BaPtAsO6 (P312) / r²SCAN / imaginary dielectric function ε2 (interband only) at 3 eV 1.0 / imaginary dielectric function ε2 (interband only) at 5 eV 5.3
La2VAgN (P4/mmm) / r²SCAN / ρλ along the worst axis 18.7 ×10⁻¹⁶ Ω m² / spin polarisation of the current 8 %
MnRh4AuGa2 (P4/mmm) / r²SCAN / absolute local spin moment on Mn including SOC 3.85 μB / absolute local spin moment on Rh including SOC 0.39 μB / net spin magnetisation including spin-orbit coupling 5.36 μB per formula unit
C14H22N2NiO4S4 (P-1) / r2SCAN+rVV10 / theoretical smallest direct band-gap energy Eg,dir 1.37 eV
Sr2AuZn2 (Amm2) / r²SCAN / plasma energy ħω_p 4.63 eV / vF,rms 5.66 ×10⁵ m/s / bulk resistivity × electron mean free path 14.4 ×10⁻¹⁶ Ω m² / minimum plasma energy ħω_p 4.46 eV / largest principal value of ωp 4.82 eV / ρ0λ along the best axis 14.1 ×10⁻¹⁶ Ω m²
Ruddlesden-Popper Sr2SnO4 (I4/mmm), V_Sr, at the chemical potential limit most favorable to the defect / r2SCAN with HSE06 band edges / formation energy in the +1 charge state with the Fermi level at the valence band maximum 2.85 eV / formation energy in the -1 charge state with the Fermi level at the valence band maximum 4.52 eV / formation energy in the -2 charge state with the Fermi level at the valence band maximum 5.99 eV
LaAg3Se3 (R-3), n-type carriers / r2SCAN with spin–orbit coupling / Seebeck coefficient (1e+18 cm⁻³ doping, 600 K) -386 uV/K / Seebeck coefficient (1e+19 cm⁻³ doping, 600 K) -199 uV/K / Seebeck coefficient (1e+20 cm⁻³ doping, 600 K) -67 uV/K
Sr3MoN4 (Pmn2_1) / r2SCAN shifted to the HSE06 gap / static refractive index n(0) 2.26 / electronic part of the relative permittivity (εel) 5.13 / 589 nm refractive index 2.38 / double refraction at long wavelengths 0.046 / optical anisotropy Δn (589 nm) 0.058 / νd 14
VCoGe (P6_3/mmc), -2.4% equibiaxial strain in (0001), other strain components zero / HSE06 / frequency of the lowest Γ-point optical mode (negative values denote imaginary frequencies) 31.05 1/cm
Cu2MgO4 (I4_1/a), Al_Mg / HSE06 / E(0/+) - E_VBM 2.00 eV / E_CBM - E(0/+) 0.12 eV
MoFeRh2 (I4/mmm) / r²SCAN / E_f -0.16 eV atom⁻¹
LaAg2Al3 (P6/mmm) / r2SCAN+rVV10 / E_f -0.41 eV atom⁻¹